Simulation summary

Within r2SCANh, STeZn2 [Pna21] is found to have a unit-cell volume (16 atoms) of 379.5 Å³.

Pd5Ti [F-43m] was studied in MACE-MPA-0 (machine-learned potential), where its unit cell volume equals 393.7 Å³ and its number of atoms in the cell equals 24.

Ba2CoCu2O2S2 [I4/mmm] was studied in r²SCAN, where its cell volume (18 atoms) equals 310.7 Å³ and its volume per atom equals 17.26 Å³.

YCuAu2 [I4/mmm] was studied in GGA-PBEsol, where its cell volume V equals 147.2 Å³ and its number of atoms in the cell equals 8.

4H-Au [P63/mmc] was studied in GGA-PBEsol, where its unit cell volume (4 atoms) equals 67.87 Å³ and its volume per atom equals 16.97 Å³.

Within r²SCAN, BeCu3GdPt [P-6m2] is found to have a unit-cell volume (Z = 1) of 90.24 Å³.

Within GGA-PBEsol, HfO4Sn [P21212] is found to have a volume of the conventional unit cell of 143.6 Å³ and a number of atoms in the cell of 12.

AlN2Sc [R-3m] was studied in PET-OMAD-S (machine-learned potential), where its unit cell volume (hexagonal axes) equals 233.3 Å³ and its number of atoms in the cell equals 24.

Within r2SCAN+U, Ba2NiUO6 [Fm-3m] is found to have a volume of the conventional unit cell (40 atoms) of 582.8 Å³.

Li2BaCaSb2 [P-3m1] was studied in vdW-DF3-opt2, where its conventional cell volume equals 163.9 Å³, its number of atoms in the cell equals 6 and its volume per atom equals 27.32 Å³.

Within HSE06, orthorhombic perovskite terbium orthoferrite is found to have a unit cell volume of 225.6 Å³ and a number of atoms in the cell of 20.

Within rVV10, AlB3N4 [Imm2] is found to have a conventional cell volume of 164.6 Å³ and a number of formula units Z of 2.